Simulation summary

LiLuHf4Zr15O39 (P1, no. 1) | DFT-r2SCAN | calculated band-gap energy: 1.50 eV
RbMnGeBr5 (C2/c, no. 15) | r2SCAN+U+rVV10 | convex hull distance ΔE_hull: 74 meV/atom | mass per unit volume: 3.79 g/cc
LaY (Pmmn, no. 59) | DFT-r2SCAN | average net Bader charge per La atom: -0.06 e | average net Bader charge per Y atom: 0.06 e
FeIn2TeSe3 (P1, no. 1) | r2SCAN+rVV10 | first-neighbor distance r(Fe–Se): 2.45 Å | first-neighbor distance r(In–Se): 2.60 Å | first-neighbor distance r(Fe–Te): 2.63 Å